Simulation summary

Q: What does PBEsol give for Rb4SrZr8W52Bi8 in P4/mmm?
A: The magnetic moment is 0.00 μB per formula unit.

Q: What does r2SCAN give for Co3Si in Pnma?
A: The magnetic moment is 0.43 μB per formula unit.

Q: What does HSE06+D3 give for BF3 (boron trifluoride) in P63/m?
A: The magnetic moment is 0.00 μB per formula unit.

Q: What does PBEsol give for Re3FeCo4 in I4/mmm?
A: The magnetic moment is 0.00 μB per formula unit.

Task: estimate the r2SCAN result for YCu4Au in F-43m.
Answer: magnetic moment 0.00 μB per formula unit

Q: What does PBEsol give for SrMoF6 in I4/m (remark: other calculations of this phase find no net moment)?
A: The magnetic moment is 2.0 μB per formula unit.

Q: What does r2SCAN give for Ti2Co in I4/mmm?
A: The magnetic moment is 0.56 μB per formula unit.

Task: estimate the r2SCAN result for KSrIr4Ge4 in P4/mmm.
Answer: magnetic moment 0.00 μB per formula unit

Task: estimate the r2SCAN0 result for CaBeF4 in Cmcm.
Answer: magnetic moment 0.00 μB per formula unit

Task: estimate the r2SCAN result for Cs2Co3NbS4 in C222 (remark: the magnetic order is undecided).
Answer: magnetic moment 0.00 μB per formula unit

Q: What does r2SCAN give for BC2N in R3m?
A: The magnetic moment is 0.00 μB per formula unit.

Q: What does PBEsol give for Ca2In in Pnma?
A: The magnetic moment is 0.00 μB per formula unit.

Task: estimate the r2SCAN+D4 result for NbI3 in P63/mcm.
Answer: magnetic moment 0.00 μB per formula unit

Task: estimate the r2SCAN+U result for K5Ni6O12 in P1 (remark: the magnetic order is undecided).
Answer: magnetic moment 1.00 μB per formula unit

Q: What does LAK give for CoCu3Al4 in P3m1 (remark: another spin order may be lower)?
A: The magnetic moment is 1.71 μB per formula unit.

Q: What does TPSS give for YErV2O8 in I-4 (remark: another spin order may be lower)?
A: The magnetic moment is 3.0 μB per formula unit.